Calculated properties

With AM05, we obtain for γ-TiAl (P4/mmm) (1 + 1 superlattice) a c-axis resistivity scaling figure of merit (ρ0λ) of 9.991 10⁻¹⁶ Ω m².